First-principles data

| crystal | space group | theory | remark | result |
|---|---|---|---|---|
| monoclinic In3GaAl2Sb5P | No. 8 | DFT (r2SCAN) | - | unit cell volume (Z = 2) 730.3 Å³ |
| monoclinic C2H7CoO8P | No. 14 | r²SCAN+U+rVV10 | - | unit cell volume (76 atoms) 629.3 Å³; volume per atom 8.280 Å³ |
| γ-HMnO2 | No. 14 | DFT (r2SCAN) | - | unit cell volume (16 atoms) 134.4 Å³ |
| tetragonal Al4Ga | No. 87 | mBEEF | - | unit cell volume 163.2 Å³; number of formula units Z 2 |
| AuSH | Aem2 | r²SCAN+rVV10 | - | unit cell volume (Z = 4) 214.1 Å³ |
| LaGeAl | P-6m2 | DFT (PBEsol) | - | unit cell volume (3 atoms) 68.46 Å³; volume per atom 22.82 Å³ |
| monoclinic Cd3ZnTeSe3 | No. 8 | PET-OMat-S (machine-learned potential) | - | unit cell volume 475.3 Å³; number of formula units Z 2; volume per atom 29.71 Å³ |
| MoAl2SbO8 | Cmmm | DFT (r2SCAN) | not the ground state | unit cell volume 242.7 Å³; number of atoms in the cell 24; volume per atom 10.11 Å³ |
| tetragonal Mg2YRu2 | No. 139 | DFT (r2SCAN) | - | unit cell volume 200.8 Å³; number of atoms in the cell 10; volume per atom 20.08 Å³ |
| W5Cu | Cmmm | DFT (PBEsol) | - | unit cell volume (12 atoms) 182.8 Å³ |
| trigonal Hf3ZrSe8 | No. 164 | DFT-LDA | - | unit cell volume 276.8 Å³; number of formula units Z 1 |
| LaAuZn2Ga | I-4m2 | DFT (PBEsol) | - | unit cell volume (Z = 2) 195.4 Å³ |
| alpha-AgVO3 | C2/c | DFT (r2SCAN) | - | unit cell volume (40 atoms) 577.2 Å³; volume per atom 14.43 Å³ |
| SnF3 | Fm-3m | DFT (r2SCAN) | - | unit cell volume 659.0 Å³; number of atoms in the cell 32 |
| orthorhombic NbSi2 | No. 63 | r²SCAN+D3(BJ) | - | unit cell volume (12 atoms) 177.0 Å³ |
| rhombohedral BaSr2V2O8 | No. 166 | DFT (r2SCAN) | - | unit cell volume (hexagonal axes) 566.7 Å³; number of atoms in the cell 39 |
| orthorhombic ordered HgGeSe0.5S0.5 | No. 42 | PET-OMat-S (machine-learned potential) | doubtful: it relaxed to a cell whose proportions differ from the given one's by over 8% | unit cell volume (96 atoms) 2712 Å³; volume per atom 28.25 Å³ |
| AgCu3 | P4/nmm | PET-OMAD-S (machine-learned potential) | - | unit cell volume 101.5 Å³; number of atoms in the cell 8; volume per atom 12.69 Å³ |
| hexagonal NiOsSi | No. 189 | DFT (r2SCAN) | - | unit cell volume (Z = 3) 111.3 Å³ |
| orthorhombic ErFeO3 | No. 62 | revPBE+D3 | - | unit cell volume 221.8 Å³; number of formula units Z 4; volume per atom 11.09 Å³ |
| YAgAl | P-62m | DFT (r2SCAN) | - | unit cell volume 191.3 Å³; number of atoms in the cell 9; volume per atom 21.26 Å³ |
| hexagonal Ta2N | No. 162 | DFT (PBE) | - | unit cell volume (Z = 3) 121.4 Å³ |
| rhombohedral Sc2RuFeO6 | No. 146 | DFT (PBE) | - | unit cell volume (hexagonal axes, Z = 3) 336.6 Å³ |
| rhombohedral Pt3AuSb8 | No. 148 | DFT (r2SCAN) | - | unit cell volume (hexagonal axes) 847.6 Å³; number of formula units Z 3 |